First-principles data

Calculations on rhombohedral Ge₄SSe₂Te (R3m, #160) with r2SCAN meta-GGA yield a unit cell volume (hexagonal axes) of 580.1 Å³ and a number of formula units Z of 3. Calculations on monoclinic CdSiN₂ (Cm, #8) with DFT (PBEsol) yield a unit cell volume of 96.63 Å³ and a number of atoms in the cell of 8. Calculations on hexagonal intermetallic Dy₃Pd₂In₃ (P-62m, #189) with r2SCAN+rVV10 yield a unit cell volume (8 atoms) of 181.9 Å³ and a volume per atom of 22.74 Å³. Calculations on CuAu-type IrNb with PBE0 yield a unit cell volume (Z = 1) of 31.28 Å³. Calculations on monoclinic PbSn₄GeSe₆ (C2/m, #12) with DFT-LDA yield a unit cell volume (24 atoms) of 604.8 Å³. Calculations on D022 Pd₃Ta with CHGNet 0.3.0 (machine-learned potential) yield a unit cell volume of 124.9 Å³ and a number of formula units Z of 2. With r2SCAN+U, we obtain for monoclinic barium strontium cobalt oxide BaSrCoO₄ (P2₁/m, #11) a unit cell volume (Z = 2) of 234.5 Å³. With DFT (PBE), we obtain for monoclinic hafnium zirconium nitride HfZrN₂ (P2/m, #10) a unit cell volume of 47.57 Å³ and a number of formula units Z of 1. With r2SCAN+rVV10, we obtain for tetragonal intermetallic LiRh₄InGa₄ (P4/m, #83) a unit cell volume of 145.0 Å³ and a number of atoms in the cell of 10. With HSE06+D3(BJ), we obtain for trigonal indium bismuth selenide In₂Bi₂Se₅ (P-3m1, #164) a unit cell volume of 230.9 Å³ and a number of formula units Z of 1. Calculations on tetragonal cesium lutetium indium iodide Cs₂LuInI₆ (P4/mmm, #123) with DFT (PBEsol) yield a unit cell volume (Z = 1) of 466.4 Å³ and a volume per atom of 46.64 Å³. With r2SCAN+rVV10, we obtain for orthorhombic niobium cobalt germanide NbCoGe (Pnma, #62) a unit cell volume of 165.9 Å³ and a number of formula units Z of 4.